Calculated properties

When Br<sub>3</sub>Cl<sub>2</sub>NY<sub>4</sub> (C2/m) is calculated with r²SCAN+rVV10, the electrons per atom (filled shells, Cl 3p) is 5.4 and the band centre from the Fermi level (filled shells, Cl 3p) is -6.13 eV.